Simulation summary

With r²SCAN+U+rVV10, we obtain for C4H6MnO6 (space group P212121) a conventional cell volume of 633.8 Å³, a number of formula units Z of 4 and a volume per atom of 9.320 Å³.

Calculations on Ga3Ti (space group No. 221) with DFT-r2SCAN yield a cell volume of 61.68 Å³ and a number of atoms in the cell of 4.

With r²SCAN+D3(BJ), we obtain for PSbSe (space group No. 129) a conventional cell volume (Z = 2) of 133.9 Å³.

Calculations on AsCl2IZn3 (space group No. 6) with r²SCAN+rVV10 yield a conventional cell volume of 186.1 Å³ and a number of atoms in the cell of 7.

With PET-MAD-S 1.6 (machine-learned potential), we obtain for ordered Hf0.75Zr0.25C (space group No. 65) a volume of the conventional unit cell (16 atoms) of 202.6 Å³ and a volume per atom of 12.66 Å³.

With DFT-r2SCAN, we obtain for AgIn (space group Pm-3m) a unit cell volume of 41.44 Å³ and a number of atoms in the cell of 2.

Calculations on fcc copper with DFT-PBEsol yield a unit-cell volume (4 atoms) of 45.35 Å³.

Calculations on CrO3Ti (space group No. 161) with r²SCAN+rVV10 yield a volume of the conventional unit cell (hexagonal axes, Z = 6) of 305.1 Å³.

With r²SCAN+rVV10, we obtain for NbO4P (space group No. 88) a unit-cell volume of 230.5 Å³ and a number of formula units Z of 4.

Calculations on PbH4 (space group Cmcm) with DFT-PBEsol yield a unit cell volume (Z = 4) of 228.6 Å³.

Calculations on O8Si3Sn (space group No. 65) with DFT-r2SCAN yield a volume of the unit cell of 211.6 Å³ and a number of formula units Z of 2.

With DFT-r2SCAN, we obtain for Ti2CuZn (space group I4/mmm) a conventional cell volume (8 atoms) of 116.9 Å³ and a volume per atom of 14.61 Å³.

Calculations on SnSi (space group F-43m) with DFT-r2SCAN yield a volume of the unit cell of 217.8 Å³, a number of formula units Z of 4 and a volume per atom of 27.23 Å³.

Calculations on ZrCoZn5 (space group P4/mmm) with DFT-r2SCAN yield a unit cell volume of 110.6 Å³ and a number of atoms in the cell of 7.

Calculations on TiVGe2Si2 (space group C2) with PET-MAD-S 1.6 (machine-learned potential) yield a conventional cell volume (Z = 2) of 169.0 Å³.

Calculations on Al8Cr4Tm (space group No. 139) with DFT-r2SCAN yield a unit cell volume (Z = 2) of 417.3 Å³ and a volume per atom of 16.05 Å³.

Calculations on CuNiRhTi (space group No. 216) with DFT-r2SCAN yield a cell volume V (16 atoms) of 204.2 Å³.

Calculations on FO4PV2 (space group No. 141) with r²SCAN+U yield a unit cell volume of 380.8 Å³, a number of atoms in the cell of 32 and a volume per atom of 11.90 Å³.

Calculations on CeCs2PbSe4 (space group No. 10) with r²SCAN+rVV10 yield a volume of the unit cell of 274.4 Å³ and a number of atoms in the cell of 8.

With optB88-vdW, we obtain for CuGa2Ir (space group No. 123) (remark: doubtful: it relaxed to a cell whose proportions differ from the given one's by over 8%) a unit cell volume of 56.73 Å³ and a number of atoms in the cell of 4.

With DFT-PBEsol, we obtain for ZnCd5Se5Te (space group Cm) a unit cell volume (Z = 2) of 673.9 Å³ and a volume per atom of 28.08 Å³.

Calculations on HfPbGeSiO8 (space group P2) with DFT-PBE yield a unit cell volume (12 atoms) of 131.9 Å³ and a volume per atom of 10.99 Å³.

Calculations on BiFeO6Pb2 (space group No. 225) with DFT-PBEsol (remark: not the ground state) yield a unit cell volume (40 atoms) of 538.6 Å³.

With DFT-r2SCAN, we obtain for Al2BaIn2 (space group No. 139) a volume of the conventional unit cell (10 atoms) of 266.5 Å³ and a volume per atom of 26.65 Å³.

With DFT (LDA), we obtain for BrCs4H3 (space group No. 47) a unit cell volume (Z = 1) of 269.7 Å³.

Calculations on Y3Sc3RhPb2 (space group P-62m) with DFT-r2SCAN yield a cell volume V of 229.9 Å³ and a number of formula units Z of 1.

Calculations on K2CoO2 (space group Pnma) with r²SCAN+rVV10 yield a unit-cell volume (20 atoms) of 369.8 Å³.

Calculations on face-centered cubic metallic lead with r²SCAN0 yield a volume of the unit cell (4 atoms) of 122.2 Å³.

With DFT-r2SCAN, we obtain for chalcopyrite In0.5Al0.5As a conventional cell volume (16 atoms) of 407.0 Å³.

With r²SCAN+rVV10, we obtain for MgSrTe2 (space group No. 62) a unit cell volume of 517.3 Å³ and a number of formula units Z of 4.

Calculations on Ag2MnGeS4 (space group I-4) with DFT-HSE06 yield a cell volume of 359.8 Å³, a number of atoms in the cell of 16 and a volume per atom of 22.49 Å³.

Calculations on Au2BiSn (space group No. 59) with DFT-PBEsol yield a unit-cell volume (8 atoms) of 190.2 Å³ and a volume per atom of 23.78 Å³.